First-principles data

Formula  Symmetry  System  Functional  Monte Carlo electron mobility along the field [cm²/Vs]
MgBe5As2Se3  Imm2, #44  bands: hse06, direction: fastest, kelvin: 300, field: 100, length: 50  ensemble Monte Carlo (on r2SCAN's valleys corrected by HSE06)  340